{"compound": "rhombohedral Ga2Fe3", "space_group": "R-3m, No. 166", "method": "r²SCAN", "fractional change in magnetic moment per fractional change in volume": 0.83, "modulus of hydrostatic compression [GPa]": 118}
{"compound": "Ca2Ni", "space_group": "C2/m", "method": "r2SCAN+rVV10", "fractional change in magnetic moment per fractional change in volume": 17.8, "modulus of hydrostatic compression [GPa]": 24.0}
{"compound": "rhombohedral Ni6AgS8", "space_group": "R-3, No. 148", "method": "r²SCAN", "fractional change in magnetic moment per fractional change in volume": 1.81, "modulus of hydrostatic compression [GPa]": 54.9}
{"compound": "tetragonal RuMnSe2", "space_group": "P-4m2, No. 115", "method": "r2SCAN+rVV10", "fractional change in magnetic moment per fractional change in volume": 0.70, "modulus of hydrostatic compression [GPa]": 31.8}
{"compound": "monoclinic PdNi4Co3", "space_group": "C2/m, No. 12", "method": "r²SCAN", "fractional change in magnetic moment per fractional change in volume": 0.44, "modulus of hydrostatic compression [GPa]": 204}
{"compound": "monoclinic Ir2Co", "space_group": "Cm, No. 8", "method": "r²SCAN", "fractional change in magnetic moment per fractional change in volume": 0.83, "modulus of hydrostatic compression [GPa]": 308}
{"compound": "orthorhombic Cu2Pt3Fe3", "space_group": "Immm, No. 71", "method": "r²SCAN", "fractional change in magnetic moment per fractional change in volume": 0.35, "modulus of hydrostatic compression [GPa]": 201}
{"compound": "triclinic MnLaN2", "space_group": "P1, No. 1", "method": "r²SCAN", "fractional change in magnetic moment per fractional change in volume": 0.74, "modulus of hydrostatic compression [GPa]": 125}
{"compound": "CrNiRh4Ga2", "space_group": "P4/mmm", "method": "r²SCAN", "fractional change in magnetic moment per fractional change in volume": 0.66, "modulus of hydrostatic compression [GPa]": 216}
{"compound": "tetragonal Al3Cr4", "space_group": "I4/mmm, No. 139", "method": "r²SCAN", "fractional change in magnetic moment per fractional change in volume": 2.01, "modulus of hydrostatic compression [GPa]": 109}
{"compound": "cubic Ni2Mg", "space_group": "Fd-3m, No. 227", "method": "r²SCAN", "fractional change in magnetic moment per fractional change in volume": 2.45, "modulus of hydrostatic compression [GPa]": 138}
{"compound": "cubic GaIrFe2", "space_group": "F-43m, No. 216", "method": "r²SCAN", "fractional change in magnetic moment per fractional change in volume": 0.77, "modulus of hydrostatic compression [GPa]": 197}
{"compound": "ZrTi3Ir4", "space_group": "P4/mmm", "method": "r²SCAN", "fractional change in magnetic moment per fractional change in volume": 2.27, "modulus of hydrostatic compression [GPa]": 225}
{"compound": "NiPt2", "space_group": "I4/mmm", "method": "r²SCAN", "fractional change in magnetic moment per fractional change in volume": 0.63, "modulus of hydrostatic compression [GPa]": 245}
{"compound": "monoclinic V2P5O16", "space_group": "P2/c, No. 13", "method": "r2SCAN+U", "fractional change in magnetic moment per fractional change in volume": 0.14, "modulus of hydrostatic compression [GPa]": 43.3}
{"compound": "Cr2FePt9", "space_group": "P4/mmm", "method": "r²SCAN", "fractional change in magnetic moment per fractional change in volume": 0.57, "modulus of hydrostatic compression [GPa]": 243}